Calculated properties

Task: estimate the r2SCAN+rVV10 result for orthorhombic AuClTe₂ in Cmcm, orthorhombic.
Answer: cell volume V 426.9 Å³, number of atoms in the cell 16 and volume per atom 26.68 Å³

Q: What does r2SCAN give for Sc3P2 in Pnma?
A: The cell volume V (20 atoms) is 378.0 Å³.

Task: estimate the r2SCAN result for orthorhombic AgAl₂LiSe₈Sn₂ in Imm2, orthorhombic.
Answer: cell volume V (Z = 2) 662.2 Å³

Q: What does PBEsol give for rhombohedral Cd₃Se₄Sn₂Te in R3m, rhombohedral?
A: The cell volume V (hexagonal axes, Z = 3) is 743.7 Å³.

Task: estimate the r2SCAN result for orthorhombic Al₂B₂Fe₃ in Cmmm, orthorhombic.
Answer: cell volume V (14 atoms) 140.0 Å³

Q: What does r2SCAN give for cubic Co₂MgNb in Fm-3m, cubic?
A: The cell volume V (16 atoms) is 218.6 Å³.

Q: What does r2SCAN+rVV10 give for orthorhombic CaCdCs₄Se₄ in Pban, orthorhombic?
A: The cell volume V is 780.6 Å³ and the number of formula units Z is 2.

Task: estimate the r2SCAN+rVV10 result for cubic cesium auride (CsAu) in Fm-3m, cubic.
Answer: cell volume V (8 atoms) 364.1 Å³

Task: estimate the r2SCAN result for trigonal Ce₂O₆Po in P-3m1, trigonal.
Answer: cell volume V 120.7 Å³, number of formula units Z 1 and volume per atom 13.41 Å³

Q: What does vdW-DF3-opt2 give for Cu3Mg(OH)6Cl2 in P-3m1?
A: The cell volume V (18 atoms) is 193.0 Å³ and the volume per atom is 10.72 Å³.

Q: What does PBEsol give for hexagonal CuPd₂Zn₆ in P-62m, hexagonal?
A: The cell volume V (Z = 1) is 122.8 Å³.

Task: estimate the r2SCAN result for MgSiO3 in Ibam.
Answer: cell volume V 558.1 Å³, number of atoms in the cell 40 and volume per atom 13.95 Å³